First-principles data

According to r2SCAN with spin–orbit coupling, holes in Cu2Al2TeSe3 (C2) has a thermopower S with 1e+18 carriers/cm³ at 900 K of 738 μV/K, a thermopower S with 1e+19 carriers/cm³ at 900 K of 542 μV/K, a thermopower S with 1e+20 carriers/cm³ at 900 K of 349 μV/K and a thermopower S with 1e+21 carriers/cm³ at 900 K of 181 μV/K.

According to HSE06 with spin–orbit coupling, holes in elpasolite Cs2KScCl6 has a thermopower S with 1e+18 carriers/cm³ at 900 K of 831 μV/K, a thermopower S with 1e+19 carriers/cm³ at 900 K of 632 μV/K, a thermopower S with 1e+20 carriers/cm³ at 900 K of 434 μV/K and a thermopower S with 1e+21 carriers/cm³ at 900 K of 236 μV/K.

According to r2SCAN with spin–orbit coupling, holes in Sb2TeS2 (R-3m) (remark: The undoped crystal's own electrons and holes change the coefficient by 10 μV/K or more up to 10¹⁸ per cm³ at 600 K and up to 10¹⁹ at 900 K, and the second set's often at heavier doping and lower temperature too. Those values, of which some even have their sign reversed, hang on the gap, and on giving electrons and holes the same relaxation time. r2SCAN usually makes a gap too narrow. HSE06 gives these bands a gap of 1.08 eV) has a thermopower S with 1e+18 carriers/cm³ at 900 K of -1 μV/K, a thermopower S with 1e+19 carriers/cm³ at 900 K of 498 μV/K, a thermopower S with 1e+20 carriers/cm³ at 900 K of 377 μV/K and a thermopower S with 1e+21 carriers/cm³ at 900 K of 192 μV/K.

At the r2SCAN with spin–orbit coupling level, electron transport in silver tetrafluoroborate (AgBF4) (No. 62) shows a thermopower S with 1e+18 carriers/cm³ at 900 K of -575 μV/K, a thermopower S with 1e+19 carriers/cm³ at 900 K of -378 μV/K and a thermopower S with 1e+20 carriers/cm³ at 900 K of -190 μV/K.

At the r2SCAN with spin–orbit coupling level, electron transport in Rb2GeSi3O9 (No. 176) shows a thermopower S with 1e+18 carriers/cm³ at 900 K of -534 μV/K, a thermopower S with 1e+19 carriers/cm³ at 900 K of -338 μV/K and a thermopower S with 1e+20 carriers/cm³ at 900 K of -157 μV/K.

At the r2SCAN with spin–orbit coupling level, electron transport in zabuyelite (lithium carbonate) shows a thermopower S with 1e+18 carriers/cm³ at 900 K of -741 μV/K, a thermopower S with 1e+19 carriers/cm³ at 900 K of -543 μV/K, a thermopower S with 1e+20 carriers/cm³ at 900 K of -345 μV/K and a thermopower S with 1e+21 carriers/cm³ at 900 K of -155 μV/K.

According to HSE06 with spin–orbit coupling, holes in Ba2MgP2 (No. 72) has a thermopower S with 1e+18 carriers/cm³ at 900 K of 681 μV/K, a thermopower S with 1e+19 carriers/cm³ at 900 K of 486 μV/K, a thermopower S with 1e+20 carriers/cm³ at 900 K of 297 μV/K and a thermopower S with 1e+21 carriers/cm³ at 900 K of 138 μV/K.

According to HSE06 with spin–orbit coupling, electron transport in BeZnSn2As4 (No. 82) has a thermopower S with 1e+18 carriers/cm³ at 900 K of -574 μV/K, a thermopower S with 1e+19 carriers/cm³ at 900 K of -383 μV/K, a thermopower S with 1e+20 carriers/cm³ at 900 K of -221 μV/K and a thermopower S with 1e+21 carriers/cm³ at 900 K of -122 μV/K.

At the r2SCAN with spin–orbit coupling level, holes in barium zinc fluoride (BaZnF4) (No. 36) shows a thermopower S with 1e+18 carriers/cm³ at 900 K of 871 μV/K, a thermopower S with 1e+19 carriers/cm³ at 900 K of 673 μV/K, a thermopower S with 1e+20 carriers/cm³ at 900 K of 474 μV/K and a thermopower S with 1e+21 carriers/cm³ at 900 K of 273 μV/K.

According to HSE06 with spin–orbit coupling, holes in PbSO3 (P21/m) has a thermopower S with 1e+18 carriers/cm³ at 900 K of 716 μV/K, a thermopower S with 1e+19 carriers/cm³ at 900 K of 518 μV/K, a thermopower S with 1e+20 carriers/cm³ at 900 K of 321 μV/K and a thermopower S with 1e+21 carriers/cm³ at 900 K of 137 μV/K.

At the r2SCAN with spin–orbit coupling level, holes in Sn2Sb2Te4S (No. 164) (remark: The undoped crystal's own electrons and holes change the coefficient by 10 μV/K or more up to 10¹⁸ per cm³ at 300 K, up to 10¹⁹ at 600 K and up to 10²⁰ at 900 K, and the second set's often at heavier doping and lower temperature too. Those values hang on the gap, and on giving electrons and holes the same relaxation time. r2SCAN usually makes a gap too narrow. HSE06 gives these bands a gap of 0.11 eV) shows a thermopower S with 1e+18 carriers/cm³ at 900 K of 59 μV/K, a thermopower S with 1e+19 carriers/cm³ at 900 K of 125 μV/K, a thermopower S with 1e+20 carriers/cm³ at 900 K of 224 μV/K and a thermopower S with 1e+21 carriers/cm³ at 900 K of 89 μV/K.

According to r2SCAN with spin–orbit coupling, electron transport in strontium niobium oxynitride (SrNbO2N) (No. 46) (remark: The undoped crystal's own electrons and holes change the coefficient by 10 μV/K or more up to 10¹⁸ per cm³ at 900 K, and the second set's often at heavier doping and lower temperature too. Those values hang on the gap, and on giving electrons and holes the same relaxation time. r2SCAN usually makes a gap too narrow. HSE06 gives these bands a gap of 1.37 eV) has a thermopower S with 1e+18 carriers/cm³ at 900 K of -374 μV/K, a thermopower S with 1e+19 carriers/cm³ at 900 K of -418 μV/K, a thermopower S with 1e+20 carriers/cm³ at 900 K of -233 μV/K and a thermopower S with 1e+21 carriers/cm³ at 900 K of -100 μV/K.

According to HSE06 with spin–orbit coupling, holes in KSn(SO4)F (P-1) has a thermopower S with 1e+18 carriers/cm³ at 900 K of 687 μV/K, a thermopower S with 1e+19 carriers/cm³ at 900 K of 488 μV/K, a thermopower S with 1e+20 carriers/cm³ at 900 K of 293 μV/K and a thermopower S with 1e+21 carriers/cm³ at 900 K of 115 μV/K.

According to HSE06 with spin–orbit coupling, holes in zinc gallate (ZnGa2O4) (No. 74) has a thermopower S with 1e+18 carriers/cm³ at 900 K of 821 μV/K, a thermopower S with 1e+19 carriers/cm³ at 900 K of 623 μV/K, a thermopower S with 1e+20 carriers/cm³ at 900 K of 424 μV/K and a thermopower S with 1e+21 carriers/cm³ at 900 K of 226 μV/K.

At the HSE06 with spin–orbit coupling level, electron transport in famatinite Cu3SbS4 (No. 121) shows a thermopower S with 1e+18 carriers/cm³ at 900 K of -18 μV/K, a thermopower S with 1e+19 carriers/cm³ at 900 K of -156 μV/K, a thermopower S with 1e+20 carriers/cm³ at 900 K of -214 μV/K and a thermopower S with 1e+21 carriers/cm³ at 900 K of -85 μV/K.

At the r2SCAN with spin–orbit coupling level, electron transport in tetragonal arsenic pentoxide shows a thermopower S with 1e+18 carriers/cm³ at 900 K of -519 μV/K, a thermopower S with 1e+19 carriers/cm³ at 900 K of -323 μV/K and a thermopower S with 1e+20 carriers/cm³ at 900 K of -144 μV/K.